Crystal, Symmetry, System, Method, Remark, Result
Sc2Al3, Fdd2, (111) surface, r²SCAN+rVV10, -, surface energy σ 1.58 J/m^2
ScMg5, "C2/m, no. 12", -, r2SCAN, -, ρ × λ (worst axis) 17.7 ×10⁻¹⁶ Ω m²
"amorphous SiTaON (27.4 at.% Si, 5.6 at.% Ta, 63.7 at.% O and 3.4 at.% N)", -, -, a learned potential, -, density (d) 3.086 g cm⁻³; total atomic number density 65.247 atoms/nm³; average coordination number of the cations 4.159
Sc3OsC4, "C2/m, no. 12", -, r2SCAN, -, elastic stiffness C46 2.1 GPa
BaSnO2, P21/c, holes, HSE06 with spin–orbit coupling, -, 300 K Seebeck coefficient when doped to 1e+18 carriers per cubic centimeter 540 μV K⁻¹; 300 K Seebeck coefficient when doped to 1e+19 carriers per cubic centimeter 342 μV K⁻¹; 300 K Seebeck coefficient when doped to 1e+20 carriers per cubic centimeter 154 μV K⁻¹; 300 K Seebeck coefficient when doped to 1e+21 carriers per cubic centimeter 40 μV K⁻¹
northupite (Na3Mg(CO3)2Cl), -, -, r2SCAN, -, average vibrational frequency of the sodium atoms 178 cm^-1; average vibrational frequency of the magnesium atoms 327 cm^-1; average vibrational frequency of the carbon atoms 1024 cm^-1; average vibrational frequency of the oxygen atoms 513 cm^-1; average vibrational frequency of the chlorine atoms 124 cm^-1
Ce6Os2Pb, "C2/m, no. 12", -, r2SCAN, -, Os local moment -0.12 Bohr magnetons; Pb local moment -0.05 Bohr magnetons
Mg4Se3S, R3m, electrons, HSE06 with spin–orbit coupling, -, maximum PF/τ at 600 K with a Seebeck coefficient of at least 100 μV/K in magnitude 5.3 ×10¹⁰ W/(m K² s); maximum PF/τ at 900 K with a Seebeck coefficient of at least 100 μV/K in magnitude 11 ×10¹⁰ W/(m K² s)
Ni5Te, "P-62m, no. 189", -, r2SCAN, "metallic, and in good metals electrons carry most of the heat", bulk modulus divided by modulus of rigidity 2.95; longitudinal elastic wave velocity (v_l) 5.19 km/s; shear sound velocity 2.51 km/s; mean acoustic wave velocity 2.82 km/s; θ_Debye 367 K; minimum lattice thermal conductivity κ_min 1.1 W/(m K)
CaSO4(001) (Cmcm)/SiGe(110) (F-43m) interface, -, -, r²SCAN+rVV10 with HSE06 band edges, -, ΔE_v (CaSO4 relative to SiGe) -4.19 eV; ΔE_c (CaSO4 relative to SiGe) 3.02 eV
Hf4NiPt, "I422, no. 97", -, r2SCAN, -, color coordinate L* 80; CIELAB red-green coordinate a* 0.00; CIE b* 3; C* (CIELAB color) 3
BaPt2Al2, "I4/mmm, no. 139", -, r2SCAN, "metallic, and in good metals electrons carry most of the heat", κ_el at room temperature from the Wiedemann–Franz relation 49 W/(m K); bulk modulus divided by modulus of rigidity 2.23; longitudinal elastic wave velocity (v_l) 3.14 km/s; shear sound velocity 1.66 km/s; mean acoustic wave velocity 1.86 km/s; θ_Debye 198 K; minimum lattice thermal conductivity κ_min 0.46 W/(m K)
Ba2Au4ZnGe3, "P-4m2, no. 115", -, r2SCAN, -, Ba 5p electron count per atom (filled states) 6.0; band center ε_5p − E_F of occupied Ba states -13.50 eV; Au 5d electron count per atom (filled states) 9.7; band center ε_5d − E_F of occupied Au states -4.91 eV; Zn 3d electron count per atom (filled states) 10; band center ε_3d − E_F of occupied Zn states -7.71 eV
Pd2Cu2Ag3, Cmmm, -, r2SCAN, -, average partial charge on palladium by Bader partitioning -0.26 e; average partial charge on copper by Bader partitioning 0.18 e; average partial charge on silver by Bader partitioning 0.05 e
Hf3SnS5Te3, P3m1, -, MS-PBEl, doubtful: it includes the strain energy of another functional's geometry, E_form -0.99 eV per atom
Co9B2Ge4, "I-42m, no. 121", uniaxially strained by +1.5% along [001], PBEsol+DMFT, -, maximum PM-phase persistent d-shell moment 0.274 Bohr magnetons; max. d-shell μ_inst 1.425 Bohr magnetons; quasiparticle mass renormalization 1.551
FrCe(SO4)2, P-3, -, r²SCAN+U, -, electron DOS effective mass 21 m_0; effective density of states in the conduction band at room temperature 2.4e+21 cm^-3; energy difference from the first conduction band to the next with the same spin 0.00 eV; separation between the spin-up and spin-down conduction band minima 0.79 eV; DOS effective mass m*_DOS (holes) 30 m_0; effective valence band density of states (300 K) 4e+21 cm^-3
CdBeS2, "I-42d, no. 122", Be_{i} defect, r²SCAN with HSE06 band edges, further charges may be stable, "ZPL energy for hole capture by the 0 charge state 2.68 eV; lattice reorganization energy λ (h⁺ capture, initial q = 0) 0.93 eV; luminescence band maximum for radiative capture of a hole by the defect with charge 0 1.75 eV; PL FWHM (300 K, hole capture, initial charge 0) 0.55 eV"
Ti6MoCo5, "Cmmm, no. 65", "(010) surface, 12.5 Å thick", r²SCAN+rVV10, -, computed band gap 0.00 eV
Zn3SeS2, Cc, "(101) surface, ending in Zn3SeS2 over Zn3SeS2, from the bulk band edges", r2SCAN, -, surface ionization energy 6.17 eV
AgFeS2, I-42d, -, r2SCAN, -, electron DOS effective mass 1.4 m_0; effective density of states in the conduction band at room temperature 4.1e+19 cm^-3; energy difference from the first conduction band to the next with the same spin 0.17 eV; hole effective mass m_p* 1.1 m_0; DOS effective mass m*_DOS (holes) 1.9 m_0; effective valence band density of states (300 K) 6.4e+19 cm^-3
Al3NiS6, "R-3, no. 148", -, PBEsol, -, electronic density of states near the Fermi level (within about 0.2 eV) 0.386 states/eV per atom; near-E_F spin polarization 50.58 %; maximum site-projected spin moment 0.552 Bohr magnetons
amorphous Ta25Zr75 alloy, -, -, r2SCAN, a learned potential made the glass, mass per unit volume 8.540 g cm⁻³; mean coordination 12.36; average bond distance 3.156 angstrom; formation energy per atom (E_form) 0.170 eV per atom
VMo3S7Se, "P3m1, no. 156", at the lattice parameters of TaMo3S7Se, LDA, -, electronic density of states near the Fermi level (within about 0.4 eV) 0.184 states/eV per atom; near-E_F spin polarization -13.45 %; maximum site-projected spin moment 0.663 Bohr magnetons